DFT results

Q: What does HSE06 give for Rb₂SrCaBr₆ in No. 14?
A: The calculated bandgap energy is 5.89 eV.

Q: What does PBEsol give for Ta₂VN₃ in No. 194?
A: The enthalpy of formation is -1.13 eV/atom.

Task: estimate the r2SCAN result for ScTi₂N₃ in No. 12.
Answer: enthalpy of formation -2.02 eV/atom

Q: What does HSE06 give for YInS₂ in No. 160?
A: The electronic contribution to the dielectric constant is 7.53, the index of refraction is 2.74, the birefringence is 0.168, the sub-gap reflectivity R is 0.217 and the αel is 16.7 Å³ per formula unit.